r²SCAN run on MoW3TaN5 (space group P3m1, #156), P_N center (site 1 of 5), 1/20 substitution finished: length of lattice vector a = 2.902 angstrom, c-axis lattice parameter = 14.44 angstrom, average nearest-neighbor distance at the 6-coordinate dopant site = 2.333 angstrom, volume change per atom = 2.310 %
r2SCAN+SOC run on KNaZnTe2 (space group C2/c) finished: valence-band spin splitting Δv = 0.00 meV, VB spin-splitting coefficient α = 0.00 eV Å, spin splitting ΔCB = 0.00 meV, spin-splitting strength α in the conduction band = 0.00 eV Å
r²SCAN run on TiCaO3 (space group R-3c, #167) finished: electron eff. mass (ab plane) = 0.89 m_0, electron effective mass along the c axis = 0.81 m_0
r²SCAN run on Cu2NiY8 (space group C2/m, #12) finished: bulk elastic modulus = 53 GPa
r²SCAN run on InPd2La3Mg3 (space group P-62m, #189) finished: length of lattice vector a = 7.653 angstrom, c-axis lattice parameter = 4.479 angstrom, mass density = 5.974 g/cm3, average nearest-neighbor distance = 3.018 angstrom, minimum interatomic distance = 2.925 angstrom
r²SCAN run on Ruddlesden-Popper MnSr2O4, ε_biax = +2.4% in the (100) plane (remark: not the ground state) finished: lowest ω_opt(Γ) (< 0 if imaginary) = -158.5 cm⁻¹
HSE06+SOC run on skutterudite IrP3 finished: intrinsic conductivity per unit relaxation time (σ/τ) at T = 600 K = 0.0045 ×10¹⁸ per Ω m s, intrinsic conductivity per unit relaxation time (σ/τ) at T = 900 K = 0.097 ×10¹⁸ per Ω m s
r2SCAN+SOC run on A15 SnNb3, ε_biax = -1% in the (110) plane (remark: doubtful: the cells may differ in a second way, such as a distortion that only some of them made, so their differences needn't come from the stated change) finished: electronic DOS in a window of about ±0.2 eV centered on the Fermi energy = 1.252 states/eV per atom
r²SCAN run on Fe4Ta4Si7 (space group I4/mmm, #139), (101) face, a half layer of Ta2Si2 termination above 2 Fe finished: outward relaxation of surface Ta atoms relative to the slab center = -0.35 angstrom, outward relaxation of surface Si atoms relative to the slab center = -0.47 angstrom
HSE run on Ba2P7Cl (space group P21/m, #11), (001) face, P termination above P and Ba, from the bulk band edges finished: CBM depth below vacuum = 2.80 eV
r²SCAN run on CoGe2 (space group C2/m, #12) finished: interband part of Im ε(ω) at a photon energy of 0.5 eV = 33, interband part of Im ε(ω) at a photon energy of 0.75 eV = 24, interband part of Im ε(ω) at a photon energy of 1 eV = 21, interband part of Im ε(ω) at a photon energy of 1.25 eV = 19, interband part of Im ε(ω) at a photon energy of 1.5 eV = 21, interband part of Im ε(ω) at a photon energy of 2 eV = 25
r2SCAN+rVV10 run on ZnBiO2F (space group P4mm, #99) finished: lattice vibrational free energy at 50 K = 50 meV atom⁻¹, lattice vibrational free energy at 100 K = 47 meV atom⁻¹, lattice vibrational free energy at 200 K = 33 meV atom⁻¹, lattice vibrational free energy at 298 K = 10 meV atom⁻¹, lattice vibrational free energy at 600 K = -99 meV atom⁻¹, lattice vibrational free energy at 1000 K = -301 meV atom⁻¹